First-principles data

[r2SCAN+rVV10 with HSE06 band edges] K2Mg2AsP in P4mm, Al on Mg's site, in the growth that favours it most: defect formation enthalpy with the Fermi energy at midgap = 0.03 eV
[r2SCAN+rVV10 with HSE06 band edges] C₁₁H₁₀Cu₂I₂N₂S in P1̄, vacancy on the iodine sublattice (VI), site 2i at 0.4 0.23 0.56, in equilibrium with the phases into which the crystal would decompose (remark: further charges may be stable): defect formation enthalpy with the Fermi energy at midgap = 1.54 eV
[r2SCAN with HSE06 band edges] As2 La1 O2 Y1 Zn2 in P4mm, aluminum replacing zinc (AlZn), in the growth that favours it most: defect formation enthalpy with the Fermi energy at midgap = 1.70 eV
[r2SCAN+rVV10 with HSE06 band edges] ordered CuGa₀.₅Al₀.₅Te₂ in I4̄, magnesium replacing gallium (MgGa), in the growth that favours it most: defect formation enthalpy with the Fermi energy at midgap = -0.06 eV